DFT-r2SCAN predicts that Si$_3$Zr [Cmcm] (remark: the crystal is unstable) has an energy given off on taking up solid Al of 0.18 eV per Al atom.